formula; space group; system; functional; remark; result
orthorhombic Ni2PdSb; No. 59; -; r2SCAN; -; "ε_1 at 633 nm -1.4; imaginary part of the dielectric function at 633 nm 15"
CuScS2 (11-20) covered by YSi (010); -; -; r2SCAN+rVV10; -; "shortest distance across the interface 2.29 Å; potential step due to the interface dipole -1.49 eV"
tetragonal Sc5RuPt4; No. 123; -; r2SCAN; -; "hyperbolic bandwidth 0.00 eV; absorptive part ε_2 of the interband dielectric function averaged from 800 to 2500 nm 28"
tetragonal In2BiSb; No. 115; -; r2SCAN+rVV10; -; "Pugh's ratio B/G 2.16; longitudinal wave velocity 3.25 km/s; shear wave velocity 1.74 km/s; average acoustic velocity 1.94 km/s; T_Debye 175 K; minimum lattice thermal conductivity κ_min 0.34 W m⁻¹ K⁻¹"
triclinic KSb2(PO4)(SO4)2; No. 2; conduction electrons; r2SCAN + spin-orbit coupling; -; "S (300 K, doping 1e+18 cm⁻³) -619 μV/K; S (300 K, doping 1e+19 cm⁻³) -421 μV/K; S (300 K, doping 1e+20 cm⁻³) -224 μV/K; S (300 K, doping 1e+21 cm⁻³) -64 μV/K"
Fd-3m Si(100) on P4/nmm SnO(001); -; -; r2SCAN+rVV10; -; "ideal work of separation (W_sep) 1.42 J m-2; shortest distance across the interface 2.57 Å; potential step due to the interface dipole 0.928 eV"
trigonal SrCdSbH; No. 156; -; PBEsol; doubtful; static relative permittivity 20.6
tetragonal Ag4SiO4; No. 86; -; r2SCAN; -; "principal EFG component V_zz at the Ag site -15.8 ×10²¹ V/m²; quadrupole asymmetry parameter for silver 0.56; principal EFG component V_zz at the Si site 0.56 ×10²¹ V/m²; quadrupole asymmetry parameter for silicon 0.00; principal EFG component V_zz at the O site 5.37 ×10²¹ V/m²; quadrupole asymmetry parameter for oxygen 0.73"
trigonal Cs3SrMn2F9; No. 164; -; r2SCAN+U; -; "shortest Mn–F bond length 2.12 Å; shortest Sr–F bond length 2.39 Å; shortest Cs–F bond length 3.12 Å"
rhombohedral WSTe; No. 160; +1% isotropic strain within the (0001) plane; rVV10; -; lowest q = 0 optical phonon frequency ν_opt (minus sign if imaginary) 20.12 cm⁻¹
rhombohedral K2HF; No. 166; neutral K vacancy defect, 52-atom supercell; HSE06; -; "computed widest band gap in the vicinity of the Fermi level 4.584 eV; computed HOMO-LUMO gap 0.000 eV; total magnetic moment per cell 1 μ_B; largest local magnetic moment (spin contribution) 0.199 μ_B"
trigonal CaNi2InZn2; No. 164; using the CaNi2AgZn2 cell parameters; r2SCAN; without LO-TO splitting; top zone-centre optical mode 224 cm⁻¹